According to r²SCAN, the Sr-Ag-Sn compound SrAg4Sn (F-43m, cubic) has a ΔE_hull of 54 meV/atom, a cohesive energy of the solid of 2.99 eV per atom, a ρ of 8.22 g/cm3 and an E_form (SOC) of -0.234 eV per atom.
At the r²SCAN level, MnIn2IO8 (Cmmm) shows a magnetization M of 0.00 μ_B/atom.